optB88-vdW predicts that Ru2CoPtNi2Al6 (I4mm) (remark: doubtful: it includes the strain energy of another functional's geometry) has a ΔEf of -0.7 eV per atom.

DFT-LDA gives Pb4FeSb6S14 (P21/c) a ΔEf of -0.4 eV per atom.

DFT (PBEsol) predicts that Rb2PbAs2 (Ibam) has a ΔEf of -0.2 eV per atom.

WC gives Ag2CuAsO4 (P1) (remark: doubtful: it includes the strain energy of another functional's geometry) a ΔEf of -0.6 eV per atom.

r2SCAN+rVV10 predicts that (O2)Bi2F6 (Cmce) has a ΔEf of -2.0 eV per atom.

r2SCAN+rVV10 predicts that Ho2GeCl2 (P-3m1) has a ΔEf of -1.9 eV per atom.

r2SCAN meta-GGA predicts that RaAg2O4 (I41/a) has a ΔEf of -1.0 eV per atom.

r2SCAN meta-GGA predicts that Mo3B2 (Immm) has a ΔEf of -0.3 eV per atom.

MACE-MPA-0 (machine-learned potential) gives Zr3InB4 (Pmmm) a ΔEf of -0.7 eV per atom.

r2SCAN meta-GGA predicts that PdAsSe (P213) has a ΔEf of -0.4 eV per atom.

HSE06 hybrid DFT gives CoMoCu (P4/nmm) a ΔEf of 0.5 eV per atom.

DFT (PBEsol) predicts that Cd4SSe2Te (P-4m2) has a ΔEf of -0.5 eV per atom.

DFT (PBEsol) gives CoPdSn4 (P4/mmm) a ΔEf of -0.3 eV per atom.

r2SCAN meta-GGA gives a random substitutional alloy of Lu0.75Gd0.25TaO4 (P2/c) a ΔEf of -3.5 eV per atom.

r2SCAN meta-GGA predicts that YNiIr (Imma) has a ΔEf of -0.7 eV per atom.

r2SCAN meta-GGA gives EuPt4B (P6/mmm) a ΔEf of -0.8 eV per atom.

DFT-LDA predicts that Mn3Pb (P63/mmc) (remark: doubtful: it includes the strain energy of another functional's geometry) has a ΔEf of 0.9 eV per atom.

r2SCAN+rVV10 gives T′-La2PdO4 (I4/mmm) a ΔEf of -2.9 eV per atom.

HSE06 hybrid DFT predicts that NiAg2CuIn2 (P3m1) (remark: doubtful: it includes the strain energy of another functional's geometry) has a ΔEf of 0.0 eV per atom.

optB88-vdW gives SnSb4Se7 (P-3m1) a ΔEf of -0.3 eV per atom.

r2SCAN+rVV10 gives Tb7NiI12 (R-3) a ΔEf of -1.4 eV per atom.

In experiments on Mo2C (Pbcn), the formation enthalpy is -52.3 kJ/mol (orthorhombic, 298 K). DFT (PBEsol) predicts that orthorhombic Mo2C has a ΔEf of -0.2 eV per atom.

HSE06 hybrid DFT predicts that Mg3Hg2Te5 (R3m) has a ΔEf of -0.7 eV per atom.

r2SCAN+rVV10 gives SrTe2F10 (C2/c) a ΔEf of -2.8 eV per atom.

DFT (PBEsol) predicts that Sc3Ta3Au4 (P4/mmm) has a ΔEf of -0.5 eV per atom.

r2SCAN meta-GGA predicts that BaZnCr2O8 (R-3) has a ΔEf of -2.1 eV per atom.

r2SCAN meta-GGA gives Y8Rh5C12 (C2/m) a ΔEf of -0.5 eV per atom.

r2SCAN+rVV10 predicts that Ba3Bi2 (R-3c) has a ΔEf of -1.1 eV per atom.

r2SCAN meta-GGA gives Sr5Ga2Ge (I4/mcm) a ΔEf of -0.5 eV per atom.

r2SCAN+U+rVV10 gives RbTl2CrCl6 (P21/c) a ΔEf of -1.5 eV per atom.

r2SCAN+U predicts that CoGa2TiO6 (C2/c) has a ΔEf of -2.3 eV per atom.

r2SCAN+rVV10 gives CaAgSnTe3 (P21/m) a ΔEf of -0.7 eV per atom.